{"compound": "RhMnSi", "space_group": "No. 62", "method": "PBEsol", "total magnetic moment [μB per formula unit]": 3.32}
{"compound": "Ni6CoFe3", "space_group": "No. 11", "method": "r²SCAN+rVV10", "total magnetic moment per formula unit [μB]": 14.89}
{"compound": "Al8Fe4La", "space_group": "No. 1", "method": "r²SCAN", "remark": "the magnetic order is undecided", "net magnetic moment [μB per formula unit]": 0.00}
{"compound": "orthorhombic diarsenic pentoxide", "method": "r²SCAN", "magnetic moment [μB/formula unit]": 0.00}